Calculated properties

Formula  Symmetry  Method  Result
Mg2CdSnS4  R3m  SG4  unit-cell volume (hexagonal axes, 24 atoms) 467.6 Å³; volume per atom 19.48 Å³
Y3CuZn2  P4/mmm  r2SCAN+D3(BJ)  unit-cell volume 129.3 Å³; number of atoms in the cell 6